DFT results

r²SCAN predicts that Hf2AuN [Cmcm] has a states at Fermi level with spin-orbit coupling of 0.27 per eV per atom.
r²SCAN predicts that tetragonal Sn₄CoSc [I4/mcm] has a states at Fermi level with spin-orbit coupling of 0.42 per eV per atom.